{"compound": "B8P4Br6", "space_group": "P-1", "method": "r²SCAN+SOC", "valence spin splitting [meV]": 0.00, "valence spin splitting coefficient α [eV Å]": 0.00, "conduction spin splitting [meV]": 0.00, "conduction spin splitting coefficient α [eV Å]": 0.00}
{"compound": "Na2PdF4", "space_group": "P21/c", "method": "r²SCAN+SOC", "valence spin splitting [meV]": 0.00, "valence spin splitting coefficient α [eV Å]": 0.00, "conduction spin splitting [meV]": 0.00, "conduction spin splitting coefficient α [eV Å]": 0.00}
{"compound": "K3PdHS2O6Cl2", "space_group": "Cmc21", "method": "r²SCAN+SOC", "valence spin splitting [meV]": 5, "conduction spin splitting [meV]": 0.00}
{"compound": "K₄BaH₆", "space_group": "Cmcm, orthorhombic", "method": "r²SCAN+SOC", "valence spin splitting [meV]": 0.00, "valence spin splitting coefficient α [eV Å]": 0.00, "conduction spin splitting [meV]": 0.00, "conduction spin splitting coefficient α [eV Å]": 0.00}